Computed values

* tetragonal thallium gallium telluride [I4/mcm, tetragonal]: MS2 unit-cell volume 481.1 Å³, number of formula units Z 4
* orthorhombic TiTa2NbC4 [Cmmm, orthorhombic]: GGA-PBEsol unit-cell volume 171.6 Å³, number of formula units Z 2, volume per atom 10.73 Å³
* Zn3Ti2N4 [P21/c]: r²SCAN unit-cell volume 869.8 Å³, number of atoms in the cell 72
* cubic Rb2BiAsO6 [Fm-3m, cubic]: MACE-MPA-0 (machine-learned potential) unit-cell volume 612.8 Å³, number of formula units Z 4, volume per atom 15.32 Å³
* monoclinic LiY2AgSe4 [P2/m, monoclinic]: r²SCAN unit-cell volume (Z = 1) 190.4 Å³, volume per atom 23.80 Å³
* tetragonal TiRu2Sb [P4/mmm, tetragonal]: r²SCAN unit-cell volume 61.96 Å³, number of atoms in the cell 4, volume per atom 15.49 Å³
* hexagonal IrCu [P-6m2, hexagonal]: GGA-PBEsol unit-cell volume 26.09 Å³, number of formula units Z 1
* hexagonal Sc4AlN3 [P6_3/mmc, hexagonal]: r²SCAN unit-cell volume (Z = 2) 220.0 Å³
* triclinic ordered MgS0.25Se0.25Te0.5 [P1, triclinic]: PET-OMAD-S (machine-learned potential) unit-cell volume 455.2 Å³, number of atoms in the cell 16
* trigonal ordered Ga0.25Al0.75As0.5Sb0.5 [P3m1, trigonal]: r²SCAN unit-cell volume (8 atoms) 208.6 Å³
* trigonal GaY2BBi4 [P3m1, trigonal]: GGA-PBE unit-cell volume (Z = 1) 277.9 Å³
* trigonal Al3PAsSb [P3m1, trigonal]: GGA-PBE unit-cell volume 148.1 Å³, number of atoms in the cell 6
* cubic zinc oxide [F-43m, cubic]: r²SCAN unit-cell volume (8 atoms) 94.03 Å³
* monoclinic SiGe2N4 [P2_1/m, monoclinic]: r²SCAN unit-cell volume (Z = 2) 163.4 Å³, volume per atom 11.67 Å³
* hexagonal strontium nickelate: AM05 unit-cell volume (10 atoms) 117.7 Å³, volume per atom 11.77 Å³
* C15 GdFe2: r2SCAN+D3 unit-cell volume 395.0 Å³, number of atoms in the cell 24
* monoclinic Ga3AlAsN3 [Pm, monoclinic]: PET-OMAD-S (machine-learned potential) unit-cell volume (Z = 1) 108.0 Å³
* MgCNi3 [Pm-3m]: SevenNet-l3i5 (machine-learned potential) unit-cell volume 55.40 Å³, number of atoms in the cell 5
* orthorhombic MnGeF4 [Pmn2_1, orthorhombic]: r2SCAN+U unit-cell volume 178.1 Å³, number of formula units Z 2, volume per atom 14.84 Å³
* CuAg7O4 [R-3m]: r²SCAN unit-cell volume (hexagonal axes) 616.5 Å³, number of atoms in the cell 36, volume per atom 17.12 Å³
* orthorhombic VTiTaB3 [Imm2, orthorhombic]: r²SCAN unit-cell volume (Z = 2) 133.8 Å³, volume per atom 11.15 Å³
* TiCoCuNi [F-43m]: r²SCAN (remark: doubtful: a missing or small moment may come from starting with too little spin, or none) unit-cell volume (16 atoms) 189.3 Å³
* monoclinic TbTiTaN4 [P2_1/c, monoclinic]: r²SCAN unit-cell volume (28 atoms) 322.8 Å³
* TaMo5 [Cmmm]: EAM (force field) unit-cell volume (12 atoms) 191.3 Å³